DFT results

Sn3Se4 in C2/m, (110) surface, 3.8 Å film by DFT-HSE06 => surface electron affinity χ 4.47 eV
PdAgSn2 in P-3m1 by DFT-r2SCAN => density of electronic states at ε_F 0.34 per eV per atom
Ge2As2Te5 in P-3m1 by r²SCAN+rVV10 and r²SCAN => directionally averaged high-frequency permittivity 68.16
Ca2Pd4GaAs3 in P-4m2 by DFT-r2SCAN => unscreened plasma frequency 4.39 eV, √⟨v_F²⟩ 5.21 ×10⁵ m/s, figure of merit ρ_0λ 13.8 ×10⁻¹⁶ Ω m², lowest free-carrier plasma energy 3.71 eV, maximum plasma frequency 4.69 eV, product of resistivity and electron mean free path along the most favourable axis 11.9 ×10⁻¹⁶ Ω m²